PBE gives KLaSiS4 (P21/m) a mass density of 2.96 g/cm³, a ΔE vs. competing phases of -48 meV per atom and a cohesive energy E<sub>c</sub> of 4.62 eV per atom. Measurements on KLaSiS4 (monoclinic) find a density of 3.127 g/cm³ (single crystal, from X-ray cell).

r2SCAN predicts that Cs2LiAlCl6 (Fm-3m, no. 225) has a total magnetic moment per atom of 0.00 Bohr magnetons per atom.

r2SCAN+rVV10 gives Ag<sub>4</sub>BaTe<sub>3</sub> (Cmcm) a K<sub>0</sub> of 45 GPa.

r2SCAN+U+rVV10 fit to orders, Monte Carlo predicts that CrGaO<sub>3</sub> (R3c) (transition: Curie) has a Curie temperature from energy mapping of 55 K.

r2SCAN+rVV10 predicts that Ba2NiTiO5 (P63/mmc) has a total magnetic moment per atom of 0.00 Bohr magnetons per atom.

r2SCAN+U gives Cr<sub>3</sub>O<sub>4</sub> (I4<sub>1</sub>/amd) a mean atomic volume of 10.4 Å³ per atom.

PET-OMAD-S (machine-learned potential) predicts that ordered Ge<sub>0.25</sub>Si<sub>0.75</sub> (P-4m2) has a mean atomic volume of 20.6 Å³ per atom.

r2SCAN+U predicts that CrO<sub>4</sub>Sb (I4<sub>1</sub>md) has a mass density of 6.08 g/cm³ and a ΔE vs. competing phases of -120 meV per atom.